{"formula": "tetragonal Co4ZrB4", "sg": "P42/n", "xc": "r2SCAN", "net magnetic moment per formula unit [μB]": 0.00}
{"formula": "trigonal BiNiBaO6", "sg": "P312", "xc": "TM", "remark": "another spin order may be lower", "magnetic moment per formula unit [μB]": 1.00}